DFT results

DFT-r2SCAN predicts that ZrHSe [R-3m] (wavelength: 1064, thickness: 10) has a least plasma energy over polarisations of 0.56 eV, a ratio of the second-greatest to the greatest of the three principal plasma energies of 1, a reflectance at 1064 nm of 41 %, a plasmonic quality −ε1/ε2 at 1064 nm of 0.00, a lightness L* of 66 and a redness a* of 0.00.
DFT-r2SCAN predicts that 3R-tantalum(IV) sulfide [R3m] has a least plasma energy over polarisations of 0.55 eV, a share of sunlight that a flat surface absorbs of 70 %, a plasmonic quality −ε1/ε2 at 1550 nm of 0.88, a reflectance at 1550 nm of 71 %, a contrast of the reflectance between polarisations at 1550 nm of 51 points and a ratio of the second-greatest to the greatest of the three principal plasma energies of 1.
DFT-r2SCAN predicts that Mg₂GaB₂ [P6₃/mmc] has a least plasma energy over polarisations of 4.16 eV.
DFT-PBEsol gives Li₃Cu₂P₂ [P-4m2] (wavelength: 633, thickness: 10) a least plasma energy over polarisations of 4.41 eV, a ratio of the second-greatest to the greatest of the three principal plasma energies of 1, a width of the clear window above the lowest plasmon of 0.90 eV, a reflectance at 633 nm of 6 %, a plasmonic quality −ε1/ε2 at 633 nm of 0.00 and a lightness L* of 46.
DFT-r2SCAN predicts that LiAuSb [F-43m] has a least plasma energy over polarisations of 6.34 eV, a share of sunlight that a flat surface absorbs of 35 %, a plasmonic quality −ε1/ε2 at 300 nm of 0.00, a reflectance at 300 nm of 37 % and a transmittance of daylight through a film 10 nm thick of 74 %.
DFT-PBEsol predicts that Zr2NbP3 [P63/mmc] (wavelength: 633, thickness: 10) has a least plasma energy over polarisations of 3.81 eV, a ratio of the second-greatest to the greatest of the three principal plasma energies of 0.81, a reflectance at 633 nm of 54 %, a plasmonic quality −ε1/ε2 at 633 nm of 0.23, a lightness L* of 76 and a redness a* of 0.00.
DFT-r2SCAN gives KCuTe₂ [P4/nmm] a least plasma energy over polarisations of 0.16 eV, a share of sunlight that a flat surface absorbs of 43 %, a transmittance of daylight through a film 200 nm thick of 5 %, a ratio of the second-greatest to the greatest of the three principal plasma energies of 1, a reflectance at 555 nm of 44 % and a plasmonic quality −ε1/ε2 at 555 nm of 0.05.
DFT-r2SCAN predicts that Mg₃NiPt₂Sn₃ [I-4m2] (wavelength: 633, thickness: 10) has a least plasma energy over polarisations of 5.92 eV, a ratio of the second-greatest to the greatest of the three principal plasma energies of 1, a reflectance at 633 nm of 73 %, a plasmonic quality −ε1/ε2 at 633 nm of 1.53, a lightness L* of 84 and a redness a* of 2.
DFT-PBEsol predicts that Li₂Mg₂In [R3m] (wavelength: 300, thickness: 10) has a least plasma energy over polarisations of 4.91 eV, a ratio of the second-greatest to the greatest of the three principal plasma energies of 1, a reflectance at 300 nm of 80 %, a plasmonic quality −ε1/ε2 at 300 nm of 2.82, a lightness L* of 90 and a redness a* of -2.
r²SCAN+rVV10 predicts that BaPtSb [P-6m2] has a least plasma energy over polarisations of 1.66 eV, a share of sunlight that a flat surface absorbs of 51 %, a plasmonic quality −ε1/ε2 at 1064 nm of 0.00, a reflectance at 1064 nm of 45 %, a transmittance of daylight through a film 10 nm thick of 55 % and a contrast of the reflectance between polarisations at 1064 nm of 29 points.
r²SCAN+rVV10 gives LiBaPo3 [Cmcm] a least plasma energy over polarisations of 0.05 eV, a share of sunlight that a flat surface absorbs of 41 %, a plasmonic quality −ε1/ε2 at 555 nm of 1.50, a reflectance at 555 nm of 68 %, a transmittance of daylight through a film 10 nm thick of 85 % and a contrast of the reflectance between polarisations at 555 nm of 64 points.
DFT-r2SCAN gives C15b ZrCu₅ a least plasma energy over polarisations of 4.07 eV, a share of sunlight that a flat surface absorbs of 38 %, a plasmonic quality −ε1/ε2 at 633 nm of 0.21, a reflectance at 633 nm of 62 % and a share of daylight that a film 10 nm thick passes of 23 %.